Na2Mg3F8 (space group No. 12) | HSE06 hybrid DFT | calculated smallest valence-to-conduction band separation at the same k-point 9.18 eV | calculated band gap including spin-orbit coupling 9.01 eV
C2H5N2Cl (space group No. 36) | HSE06 hybrid DFT | calculated smallest valence-to-conduction band separation at the same k-point 6.35 eV | calculated band gap including spin-orbit coupling 6.34 eV
Mn2P5O16 (space group P2/c) | HSE06 hybrid DFT | calculated smallest valence-to-conduction band separation at the same k-point 0.29 eV
NaAuI6 (space group P-1) | HSE06 hybrid DFT | calculated smallest valence-to-conduction band separation at the same k-point 1.63 eV | calculated band gap including spin-orbit coupling 1.38 eV | calculated SOC-corrected minimum direct gap 1.54 eV